At the DFT (LDA) level, WMoCuAl$_5$ (space group No. 123) shows a conventional cell volume of 112.7 Å³ and a number of formula units Z of 1.
According to DFT-r2SCAN, rocksalt PuS has a conventional cell volume (Z = 4) of 181.2 Å³ and a volume per atom of 22.64 Å³.
At the rev-vdW-DF2 level, hexagonal WO$_3$ (space group No. 191) shows a conventional cell volume (Z = 3) of 183.1 Å³.
According to DFT-r2SCAN, RbBi$_2$F$_7$ (space group No. 164) has a conventional cell volume (10 atoms) of 154.7 Å³ and a volume per atom of 15.47 Å³.
According to DFT-PBEsol, CuGa$_2$Te$_4$ (space group No. 39) has a conventional cell volume of 785.2 Å³ and a number of formula units Z of 4.
According to MACE-MPA-0+D3(BJ) (machine-learned potential), HfZr$_2$TiO$_8$ (space group No. 82) has a conventional cell volume of 268.2 Å³ and a number of formula units Z of 2.
According to DFT-r2SCAN, W$_4$CoOs (space group No. 97) has a conventional cell volume of 180.8 Å³, a number of atoms in the cell of 12 and a volume per atom of 15.07 Å³.
At the MACE-MPA-0 (machine-learned potential) level, Ge2InSbTe5 (space group Cm) shows a conventional cell volume of 570.2 Å³, a number of formula units Z of 2 and a volume per atom of 31.68 Å³.